Simulation summary

bulk Cu4Al
functional: r2SCAN meta-GGA
(V_compound − V_elements)/V_elements: -1.20 %
enthalpy of formation from the elements: -60.0 kJ/mol
energy relative to competing phases: 18.0 kJ/mol

bulk NiSb
functional: r2SCAN meta-GGA
(V_compound − V_elements)/V_elements: -18.7 %
enthalpy of formation from the elements: -49.2 kJ/mol
energy relative to competing phases: -17.4 kJ/mol
tensile modulus: 151 GPa
bulk modulus (K): 124 GPa
G: 58 GPa

Bi-substituted Cu3Al (2 of 6 Al sites)
functional: r2SCAN meta-GGA
remark: it fails the test of stability
(V_compound − V_elements)/V_elements: -7.28 %
enthalpy of formation from the elements: -0.0287 eV/atom
energy relative to competing phases: 0.1059 eV/atom

bulk NiSb3
functional: r2SCAN meta-GGA
(V_compound − V_elements)/V_elements: -7.99 %
enthalpy of formation from the elements: -50.4 kJ/mol
energy relative to competing phases: 6.0 kJ/mol
tensile modulus: 101 GPa
bulk modulus (K): 79 GPa
G: 39 GPa

Cu3Sn with Ni on 6 of 30 Cu sites and Pb on 1 of 10 Sn sites
functional: r2SCAN meta-GGA
(V_compound − V_elements)/V_elements: -10.5 %
enthalpy of formation from the elements: -0.0187 eV/atom
energy relative to competing phases: 0.070 eV/atom

bulk CoSn2
functional: r2SCAN meta-GGA
(V_compound − V_elements)/V_elements: -17.8 %
enthalpy of formation from the elements: 7.44 kJ/mol
energy relative to competing phases: 9.9 kJ/mol

Al-substituted Cu3Sn (2 of 10 Sn sites)
functional: r2SCAN meta-GGA
(V_compound − V_elements)/V_elements: -8.33 %
enthalpy of formation from the elements: -0.0382 eV/atom
energy relative to competing phases: 0.023 eV/atom

Ni13In9 alloyed with Fe at 6 of 13 Ni positions and Al at 4 of 9 In positions
functional: r2SCAN meta-GGA
remark: it fails the test of stability
(V_compound − V_elements)/V_elements: -9.46 %
enthalpy of formation from the elements: -0.1575 eV/atom
energy relative to competing phases: 0.1658 eV/atom